HSE03 predicts that AlAs3In5Sb3 (#38) has a density of states within about 0.4 eV of the Fermi level of 0.299 states/eV per atom.

r2SCAN with HSE06 band edges predicts that Mg on Ga's site in AgZn2GaO4 (I-42m) (in equilibrium with the phases into which the crystal would decompose) (remark: further charges may be stable) has a formation energy with Fermi level at valence band top (charge -1) of 1.97 eV.

r2SCAN+rVV10 with HSE06 band edges predicts that hexagonal Li3P (0001) covered by cubic MgS (100) has a valence offset (film less substrate) of -1.53 eV and a conduction offset (film less substrate) of 1.02 eV.

r²SCAN predicts that AlAu7Zn2 (#15) has a field gradient Vzz (Zn) of 1.73 ×10²¹ V/m², a field gradient's asymmetry (Zn) of 0.71, a quadrupole coupling size (Zn) of 5.11 MHz, a highest NQR line (Zn) of 1.42 MHz, a field gradient Vzz (Al) of 1.07 ×10²¹ V/m² and a field gradient's asymmetry (Al) of 0.74.